Calculated properties

DFT-r2SCAN predicts that WLi₂O₄ [#82] (remark: without LO-TO splitting) has a highest zone-center phonon of 941 cm-1. r2SCAN+U predicts that Fe₅O₈ [#2] has a largest atomic moment of 3.88 μB, a magnetisation of 0.35 T and a lead of parallel spins over the best other order of -176 meV per magnetic atom. DFT-HSE06 predicts that Pb2HgO2Cl2 [C2/m] has a formation energy of -1.0 eV/atom. r2SCAN+rVV10 gives Sr3Bi2O3Te3 [R3m] a density of 6.28 g/cm³, an energy above competing phases of 72 meV/atom and a cohesive energy of 4.20 eV/atom. DFT-r2SCAN gives γ-MgH₂ a shear modulus of 36 GPa and a Young's modulus of 88 GPa. r2SCAN+rVV10 predicts that CuInSnSe4 [I-4] has a calculated band gap of 0.6 eV. In the lab, CuInSnSe4 (tetragonal) shows a band gap of 0.71 eV. DFT-HSE06 predicts that CsLi2Cl3 [Pbcn] has a calculated least direct gap of 6.89 eV. DFT-PBE predicts that BaAg₂GeSe₄ [#23] has a density of 5.51 g/cm³, an energy above competing phases of -30 meV/atom and a cohesive energy of 3.37 eV/atom. In the lab, BaAg2GeSe4 (I222) shows a density of 5.821 g/cm³ (orthorhombic, calculated from X-ray cell). DFT-r2SCAN predicts that TcNbO₄ [#109] has a density of 6.24 g/cm³, an energy above competing phases of 8 meV/atom and a cohesive energy of 6.31 eV/atom. r2SCAN+U gives Fe₄O₅ [#63] a density of 5.55 g/cm³ and an energy above competing phases of 67 meV/atom. PBE+D3(BJ) predicts that a bismuth dopant on a molybdenum site (Bi_Mo) (site 1 of 3) in ReMo₃S₈ [#25] (1 out of 6) has a substitution energy of 5.8 eV. DFT-r2SCAN predicts that RbBe2F5 [P321] has a density of 2.87 g/cm³, an energy above competing phases of -7 meV/atom and a cohesive energy of 5.02 eV/atom.